1. WMoO6 [Amm2], holes: HSE06 + spin-orbit coupling Seebeck coefficient at 300 K (doping 1e+18 per cm³) 723 μV/K, Seebeck coefficient at 300 K (doping 1e+19 per cm³) 524 μV/K, Seebeck coefficient at 300 K (doping 1e+20 per cm³) 326 μV/K, Seebeck coefficient at 300 K (doping 1e+21 per cm³) 131 μV/K
2. InAlTe₂ [No. 140], conduction electrons: HSE06 + spin-orbit coupling Seebeck coefficient at 300 K (doping 1e+18 per cm³) -288 μV/K, Seebeck coefficient at 300 K (doping 1e+19 per cm³) -190 μV/K, Seebeck coefficient at 300 K (doping 1e+20 per cm³) -67 μV/K